DFT results

Task: estimate the r2SCAN+rVV10 result for RbInP2S7 [C2].
Answer: theoretical energy band gap 2.5 eV

Q: What does r2SCAN + SOC give for K3Tl2AcO6 [C2/m]?
A: The spin splitting of the valence band is 0.00 meV, the spin-splitting parameter α of the valence band is 0.00 eV Å, the spin splitting Δ_CB is 0.00 meV and the coefficient α of the linear-in-k spin splitting in the conduction band is 0.00 eV Å.